DFT results

Cu2MgSiS4 (Pmn21) by derived from AMSET without the carriers' screening of phonons (r2SCAN's bands fitted to HSE06's, with spin-orbit coupling), and from the phonons' Boltzmann equation (r2SCAN+rVV10) -> peak figure of merit with electrons at 600 K for the lattice scaled from 300 K 0.16
cubic Au(111)/hexagonal AlN(10-10) by r2SCAN+rVV10 (remark: this method failed a lab check: work of separation) -> work of separation 1.86 J/m²
BaAu2 (I41/amd) by r²SCAN -> resistivity times mean free path along worst axis 42.6 ×10⁻¹⁶ Ω m²
cubic intermetallic CrPt7 (No. 225), Fe_Pt defect (next to 12 Pt), 3.57% Fe doping by HSE12 (remark: doubtful: the cells may be in different spin or electronic states, so their differences needn't come from the stated change) -> spin polarisation near the Fermi level -14.00 %, net spin moment of the cell 30.67 μB
tetragonal magnesium tantalum oxide MgTa2O6 (No. 136), uniaxial strain ε = +0.8% along [110] by MACE-MPA-0+D3(BJ) (machine-learned potential) -> lowest optical phonon at the zone centre (negative if imaginary) 31.56 cm⁻¹
triclinic KAuH2Cl8 (No. 2) by r2SCAN+rVV10 -> hole mass (at 18° from a) 2.9 m_e, hole mass (along [1−1−1]) 7.9 m_e, hole mass (at 6° from [11−1]) 9.7 m_e
triclinic C8H7N5O2 (No. 2) by r²SCAN -> r2SCAN gap without the coupling 2.57 eV
cubic intermetallic LaNi4In (No. 216) by r²SCAN -> absorption of a small sphere in water (400 to 700 nm) 17 μm²/μm³, absorption of a small sphere in water (700 to 1350 nm) 4.5 μm²/μm³
a-ZnO–SiO2 (79 mol% ZnO, 21 mol% SiO2) by r2SCAN+rVV10 (remark: a learned potential made the glass; this method failed its lab check; its conductivities tend to be low) -> Allen-Feldman thermal conductivity (600 K) 0.754 W/(m K)
Fe59Mn17Ta16Mo8 metallic glass (at.%) by r²SCAN (remark: a learned potential made the glass; some cells are partly ordered; this method failed its lab check) -> vibrational thermal conductivity at 300 K 0.62 W/(m K)
tetragonal strontium iron titanium oxide Sr6FeTi3O14 (No. 99) by r2SCAN+U -> magnetic moment 0.2 μB per atom
orthorhombic lanthanum nickel silicide La4Ni3Si (No. 25) by r²SCAN -> electrons per atom (filled shells, La 5d) 2.4, band centre from the Fermi level (filled shells, La 5d) -1.81 eV, electrons per atom (filled shells, La 4f) 0.2, band centre from the Fermi level (filled shells, La 4f) -1.49 eV, electrons per atom (filled shells, Ni 3d) 8.8, band centre from the Fermi level (filled shells, Ni 3d) -1.90 eV
orthorhombic strontium iridium germanide Sr3Ir2Ge2 (No. 57) by r²SCAN -> plasma frequency 1.89 eV, rms Fermi velocity 2.86 ×10⁵ m/s, resistivity times mean free path 42.4 ×10⁻¹⁶ Ω m², lowest plasma frequency 1.26 eV, highest plasma frequency 2.24 eV, resistivity times mean free path along best axis 35.1 ×10⁻¹⁶ Ω m²
rhombohedral gallium chromium vanadium oxide GaCr2VO6 (No. 146) by HSE -> sizes of the largest moments within atomic spheres (Cr) 2.45 μB, sizes of the largest moments within atomic spheres (V) 1.52 μB
monoclinic VTiSe3Te (No. 8) by PBEsol+DMFT -> largest lasting moment of a d shell in the paramagnet 1.100 μB, largest instantaneous moment of a d shell 2.072 μB, mass enhancement of the quasiparticles 1.932
triclinic PbC4NH5S2 (No. 2) by r²SCAN -> energy above hull 148 meV/atom, cohesive energy 4.41 eV/atom, density 3.29 g/cm³, formation energy with spin-orbit coupling -0.116 eV/atom
cubic intermetallic Sc6Pt13In4 (No. 229) by r²SCAN -> field gradient Vzz (Sc) -3.18 ×10²¹ V/m², field gradient's asymmetry (Sc) 0.00, quadrupole coupling size (Sc) 16.9 MHz, highest NQR line (Sc) 3.62 MHz, field gradient Vzz (In) 20.1 ×10²¹ V/m², field gradient's asymmetry (In) 0.00
Sr4P2BrCl (P2/m) by r2SCAN+rVV10 -> shear modulus 22.4 GPa, Young's modulus 55.4 GPa, Poisson ratio 0.24, density 3.60 g/cm³, hydrostatic bulk modulus 34.5 GPa, universal anisotropy index 0.24
trigonal Re2SiO6 (No. 162) by GGA-PBEsol -> bulk modulus 323 GPa
tetragonal intermetallic Pd2VAl (No. 123) by r²SCAN -> resistivity times mean free path along worst axis 16.5 ×10⁻¹⁶ Ω m²
rhombohedral ZnAl4As4S (No. 160), constrained to the ZnGa4As4S lattice by AM05 -> calculated band gap 1.4 eV
CuAuTe2Se2 (P2/c) by r²SCAN -> mean Bader charge (Cu) 0.33 e, mean Bader charge (Au) -0.03 e, mean Bader charge (Te) 0.17 e, mean Bader charge (Se) -0.32 e
ZnCo3Fe7GeO16 (Cm) by r2SCAN+U -> calculated band gap 0.7 eV
tetragonal intermetallic Mn3Co3Ni4 (No. 99), Au_Ni defect (site 4 of 4), 25% Au doping by mBEEF -> density of states within about 0.4 eV of the Fermi level 0.622 states/eV per atom, spin polarisation near the Fermi level -55.06 %, net spin moment of the cell 19.02 μB, largest spin moment on one atom 3.721 μB